Task: estimate the r2SCAN+rVV10 result for dehydroxylated pyrophyllite (Al₂Si₄O₁₁).
Answer: unit cell volume (Z = 1) 217.0 Å³ and volume per atom 12.77 Å³

Task: estimate the r2SCAN result for TaCuAl [P4/nmm].
Answer: unit cell volume 91.93 Å³ and number of formula units Z 2

Task: estimate the PET-OMAD-S (machine-learned potential) result for SrLaGe₄ [I4̄m2].
Answer: unit cell volume 287.2 Å³, number of formula units Z 2 and volume per atom 23.93 Å³

Task: estimate the MACE-MPA-0 (machine-learned potential) result for Sc₂TiGaC [P4/mmm].
Answer: unit cell volume (5 atoms) 83.36 Å³ and volume per atom 16.67 Å³